Calculated properties

Calculations on GeLiPdY in No. 216 with BEEF-vdW yield a lowest zone-center optical phonon frequency (negative if imaginary) of 127.6 1/cm.
With PBEsol, we obtain for CuIr2Zn in No. 99 (+0.75% uniaxial strain along [100]) a lowest zone-center optical phonon frequency (negative if imaginary) of 112.4 1/cm.
With SevenNet-l3i5 (machine-learned potential), we obtain for HgNbRh2 in No. 139 (-1% biaxial strain in the (001) plane) a lowest zone-center optical phonon frequency (negative if imaginary) of -71.83 1/cm.
With r2SCAN+D3(BJ), we obtain for Cl6LiRbSn in No. 149 (at 3 GPa) a lowest zone-center optical phonon frequency (negative if imaginary) of 23.42 1/cm, a mean electronic dielectric constant ε∞ of 2.853, a n_avg (long-wavelength limit, mean over directions) of 1.689 and a birefringence n∥ − n⊥ relative to the optic axis of -0.052.
Calculations on Hf2MoNi in No. 123 with MACE-MPA-0 (machine-learned potential) yield a lowest zone-center optical phonon frequency (negative if imaginary) of 71.14 1/cm.
With r2SCAN+rVV10, we obtain for As4BaSn4Sr in No. 10 a lowest zone-center optical phonon frequency (negative if imaginary) of 61.42 1/cm.
With PBEsol, we obtain for F2NbO8TaZr2 in No. 3 (+0.75% biaxial strain in the (001) plane) a lowest zone-center optical phonon frequency (negative if imaginary) of 96.99 1/cm.
With PBEsol, we obtain for CdCuOS in P4/nmm (+0.75% biaxial strain in the (100) plane) a lowest zone-center optical phonon frequency (negative if imaginary) of 25.49 1/cm.
Calculations on ScZrN2 in P4/mmm (-1.5% uniaxial strain along [110]) with optB88-vdW yield a lowest zone-center optical phonon frequency (negative if imaginary) of 235.2 1/cm.
Calculations on AgMg2Ni in No. 225 with BEEF-vdW yield a lowest zone-center optical phonon frequency (negative if imaginary) of 101.0 1/cm.
Calculations on SrNi2As2 in I4/mmm with PET-OMat-S (machine-learned potential) yield a lowest zone-center optical phonon frequency (negative if imaginary) of -27.94 1/cm.
With PBEsol, we obtain for ordered Sn0.125Si0.875 in No. 8 a lowest zone-center optical phonon frequency (negative if imaginary) of 63.77 1/cm.
Calculations on Cr3N2 in No. 166 (-0.8% uniaxial strain along [1-100]) with PBEsol yield a lowest zone-center optical phonon frequency (negative if imaginary) of 178.0 1/cm.
With r2SCAN, we obtain for CdGeRb2Se4 in No. 121 a lowest zone-center optical phonon frequency (negative if imaginary) of 52.79 1/cm, a mean electronic dielectric constant ε∞ of 4.848, a n_avg (long-wavelength limit, mean over directions) of 2.202 and a birefringence n∥ − n⊥ relative to the optic axis of 0.303.
With r2SCAN, we obtain for In5N2AsSb2 in Cm a lowest zone-center optical phonon frequency (negative if imaginary) of 39.83 1/cm.
With PBEsol, we obtain for ZnPd2Cu in Fm-3m a lowest zone-center optical phonon frequency (negative if imaginary) of 162.0 1/cm.
Calculations on AuZn4 in No. 139 with PBEsol yield a lowest zone-center optical phonon frequency (negative if imaginary) of 72.24 1/cm.
Calculations on BrCsHI in No. 6 with PBEsol yield a lowest zone-center optical phonon frequency (negative if imaginary) of 26.35 1/cm, a mean electronic dielectric constant ε∞ of 2.947 and a n_avg (long-wavelength limit, mean over directions) of 1.717.
Calculations on Ag2InNi in No. 139 with PBEsol yield a lowest zone-center optical phonon frequency (negative if imaginary) of 92.00 1/cm.
Calculations on GeLaNaO4 in No. 129 with PET-OMat-S (machine-learned potential) yield a lowest zone-center optical phonon frequency (negative if imaginary) of 62.35 1/cm.
With SOGGA11, we obtain for Fr2I6InSc in No. 225 (on the lattice of Fr2YInI6) a lowest zone-center optical phonon frequency (negative if imaginary) of -59.08 1/cm, a mean electronic dielectric constant ε∞ of 2.909, a n_avg (long-wavelength limit, mean over directions) of 1.706 and a birefringence n∥ − n⊥ relative to the optic axis of 0.000.
With EAM (force field), we obtain for AuCoCu in No. 156 (+3% biaxial strain in the (11-20) plane) a lowest zone-center optical phonon frequency (negative if imaginary) of 60.20 1/cm.
Calculations on O6Ti2Zr in No. 8 (at 10 GPa) with r2SCAN yield a lowest zone-center optical phonon frequency (negative if imaginary) of 125.3 1/cm, a mean electronic dielectric constant ε∞ of 5.420 and a n_avg (long-wavelength limit, mean over directions) of 2.328.
With HSE06, we obtain for BaRu2BP in I4mm a lowest zone-center optical phonon frequency (negative if imaginary) of 75.72 1/cm.
With SevenNet-l3i5 (machine-learned potential), we obtain for In2NdRh in No. 63 a lowest zone-center optical phonon frequency (negative if imaginary) of 57.17 1/cm.
Calculations on Ag5Ba2S6Y in No. 12 (+1% biaxial strain in the (010) plane) with PBEsol yield a lowest zone-center optical phonon frequency (negative if imaginary) of 36.15 1/cm, a mean electronic dielectric constant ε∞ of 7.691 and a n_avg (long-wavelength limit, mean over directions) of 2.773.
With PBEsol, we obtain for Na3TeO3F3 in R3 (at 6 GPa) a lowest zone-center optical phonon frequency (negative if imaginary) of 136.9 1/cm.
With PBEsol, we obtain for CdNi2Sr in No. 166 a lowest zone-center optical phonon frequency (negative if imaginary) of 66.52 1/cm.
Calculations on Al3CuNbTa in No. 160 (-2% uniaxial strain along [1-100]) with PBEsol yield a lowest zone-center optical phonon frequency (negative if imaginary) of 123.1 1/cm.
Calculations on Na2NbO4Tl in No. 121 (-1% biaxial strain in the (001) plane) with r2SCAN yield a lowest zone-center optical phonon frequency (negative if imaginary) of 18.85 1/cm, a mean electronic dielectric constant ε∞ of 3.629, a n_avg (long-wavelength limit, mean over directions) of 1.905 and a birefringence n∥ − n⊥ relative to the optic axis of -0.038.
Calculations on S3SiZn in No. 148 with rVV10 yield a lowest zone-center optical phonon frequency (negative if imaginary) of 68.33 1/cm.
With r2SCAN, we obtain for MoMn2Al in Fm-3m (-3% biaxial strain in the (001) plane) (remark: doubtful) a lowest zone-center optical phonon frequency (negative if imaginary) of 168.9 1/cm.